{"formula": "SrZnSn2", "sg": "P21/m", "case": "(100) surface", "xc": "DFT-r2SCAN", "work function [eV]": 3.16}